With r2SCAN, harmonic, we obtain for PtSe (P42/mmc) a lowest Γ-point optical phonon frequency (r2SCAN, negative if imaginary) of 93 cm^-1, a r2SCAN wavenumber of the highest optical mode at Γ excluding the non-analytical term of 286 cm^-1, a lowest phonon frequency at cell-doubling wave vectors from r2SCAN (negative values denote imaginary modes) of 22 cm^-1, a largest imaginary phonon frequency (r2SCAN, given as negative, 0 if none) of 0 cm^-1, a maximum phonon wavenumber at the r2SCAN level of 286 cm^-1 and a first moment of the normalized r2SCAN phonon density of states of 170 cm^-1.

Calculations on a F atom occupying an O lattice site in Cu₂CaO₄ (No. 88) with r2SCAN with HSE06 band edges yield a no. of unpaired electrons for defect charge +1 of 0.00, a no. of unpaired electrons for defect charge 0 of 1 and a no. of unpaired electrons for defect charge -1 of 2.

Calculations on ordered Au₃In₀.₅Ga₀.₅ (No. 123) with r²SCAN yield a real relative permittivity (n² − k²) at 633 nm of -15 and an imaginary part of the relative permittivity at 633 nm of 12.

With r²SCAN, we obtain for BaHBrCl (No. 6) (-0.5% biaxial strain in the (001) plane) an a-axis lattice constant of 5.303 Å, a b-axis lattice constant of 5.352 Å, a length of lattice vector c of 7.632 Å, a ρ of 3.890 g/cm^3, a mean NN distance of 2.506 Å and a shortest center-to-vertex distance in the Ba coordination polyhedron of 3.245 Å.

Calculations on PtZn₁₅Cd₈Mg₈Te₃₂ (No. 81) with HSEsol yield a V/N of 30.6 Å^3/atom.

With r²SCAN, we obtain for ZnIn5S8 (F-43m) (spin-orbit: if heavy) a r2SCAN square-wire resistivity ρ (w = 8 nm, T = 300 K, any SOC correction included) of 104.7 μΩ-cm.

Calculations on Ni₃Sc (No. 166) with r²SCAN (remark: metallic, and in good metals electrons carry most of the heat) yield a K/μ of 2.34, a longitudinal wave velocity of 6.08 km s⁻¹, a transverse sound velocity of 3.17 km s⁻¹, an average elastic wave velocity vm of 3.55 km s⁻¹, a θ_Debye of 451 K and a minimum lattice thermal conductivity of 1.3 W m⁻¹ K⁻¹.

With r2SCAN+U, we obtain for ordered Rb₀.₅Na₀.₅MoO₂ (No. 166) a ΔHf of -1.90 eV per atom.

With r²SCAN, we obtain for CuNi₂Y₂ (No. 71) a perceptual lightness L* of 79, a CIELAB a* (+ red, − green) of 0.00, a yellowness (b*) of -3 and a chroma C* of 3.

Calculations on Cu₄GeP₁₀ (No. 160) with r²SCAN yield a stiffness coefficient c11 of 141 GPa, a stiffness coefficient c12 of 22.4 GPa, a stiffness coefficient c13 of 7.4 GPa, a stiffness coefficient c33 of 152 GPa, a stiffness coefficient c44 of 49.4 GPa and a stiffness coefficient c14 of 15.9 GPa.

Calculations on PtPd5 (P-62m) with EAM (force field) yield a polycrystalline shear modulus in the Voigt-Reuss-Hill approximation of 56.30 GPa, an aggregate Young's modulus Y (VRH) of 153.8 GPa, an elastic tensor component C11 of 293.4 GPa, an elastic tensor component C12 of 170.2 GPa, an elastic tensor component C13 of 127.0 GPa and an elastic tensor component C33 of 294.8 GPa.

Calculations on MgCu₂ deposited on Si(110) with r2SCAN with HSE06 band edges (remark: this method failed its lab check) yield a ΦBn of 0.51 eV and a ΦBp of 0.61 eV.

With WC, we obtain for a Sn atom occupying an In lattice site (site 1 of 3) in In₅TaTi₆ (No. 65) (20% Sn) a DOS near EF (about ±0.4 eV) of 0.962 states/eV per atom.

Calculations on Ni₉CoGe₂ (No. 123) with r²SCAN yield a log-log slope of magnetic moment versus volume of 0.67 and a bulk modulus of 213 GPa.

With r2SCAN+rVV10, we obtain for C15HF11N2O2 (Cmc21) a mean Bader atomic volume of carbon of 7.4 Å³, a mean Bader atomic volume of hydrogen of 5.0 Å³, a mean Bader atomic volume of oxygen of 18.2 Å³, a mean Bader atomic volume of nitrogen of 10.9 Å³ and a mean Bader atomic volume of fluorine of 15.3 Å³.

With r2SCAN+rVV10, we obtain for Ba2MgAsP (Cmc21) a V/N of 31.3 Å^3/atom.

Calculations on Cu₇Cr (No. 225) with r²SCAN yield a reflectance at 450 nm of 57 %, a reflectance at 550 nm of 67 %, a reflectance at 633 nm of 70 % and a reflectance at 650 nm of 70 %.

With r²SCAN, we obtain for BaPt2Au4 (I4/mmm) an ε″ (interband, 3 eV) of 11 and an ε″ (interband, 5 eV) of 6.1.

With r2SCAN+U, we obtain for NpNaO₃ (No. 9) a mean atoms-in-molecules (AIM) charge on Na of 0.89 e, a mean atoms-in-molecules (AIM) charge on Np of 2.70 e and a mean atoms-in-molecules (AIM) charge on O of -1.20 e.

With r2SCAN+rVV10, we obtain for WTeS (No. 164) a calculated E_gap of 0.40 eV.

Calculations on SrScAsH2 (Cmcm) (at 600 K) with r²SCAN yield a frequency below which phonons contribute 50% of κL in 100 nm grains of 94 cm^-1 and a frequency below which phonons contribute 90% of κL in 100 nm grains of 197 cm^-1.

Calculations on Ag₂CuAu₃ (No. 12) (+1.5% uniaxial strain along [010]) with EAM (force field) yield a lowest zone-center optical phonon frequency (negative if imaginary) of 70.74 cm^-1.

With r²SCAN, we obtain for K2(O2)F2 (P21/c) a ΔHf of -1.91 eV per atom.

With r2SCAN+U+rVV10, we obtain for Na2MnBr6 (P21/c) a V/N of 26.3 Å^3/atom.

Calculations on PtZr₃Hf₃Sb₂ (No. 189) (-1% biaxial strain in the (0001) plane) with r²SCAN yield an a-axis lattice constant of 7.713 Å, a length of lattice vector c of 3.733 Å, a ρ of 10.77 g/cm^3, a mean NN distance of 2.843 Å, a shortest center-to-vertex distance in the Hf coordination polyhedron of 2.674 Å and a longest Hf–X distance (X = first-shell neighbor) of 2.674 Å.

With PBEsol, we obtain for PdPtCo₂Si₂ (No. 99) (+2.25% uniaxial strain along [110]) a V/N of 12.5 Å^3/atom.

Calculations on Ir₂FeMo (No. 139) with r²SCAN yield a real relative permittivity (n² − k²) at 633 nm of 9.5 and an imaginary part of the relative permittivity at 633 nm of 36.

With PBEsol, we obtain for BiPd₆Sc (No. 123) a ΔHf of -0.56 eV per atom.

With r²SCAN, we obtain for ZnAg₂SiO₄ (No. 7) (remark: signs depend on the cell's orientation) a r11 of 5.80 pm/V, a r31 of -2.55 pm/V, a r53 of -1.83 pm/V, a r33 of -0.58 pm/V, a r23 of -0.51 pm/V and a r13 of -0.49 pm/V.

In experiments on MgO (Fm-3m), the band gap is 7.6 eV. With HSE06, we obtain for MgO (No. 156) a calculated minimum direct band gap of 5.221 eV.

With HSE06, we obtain for CuPt₈ (No. 139) a calculated E_gap of 0.00 eV.

With r²SCAN, we obtain for NiTb₃Ge₂ (No. 62) a nickel electric field gradient (Vzz) of 8.04 ×10²¹ V/m², a Ni-site field-gradient asymmetry parameter of 0.41, a Ni NQCC (absolute value) of 31.5 MHz and a position of the highest-frequency peak in the nickel NQR spectrum of 16.2 MHz.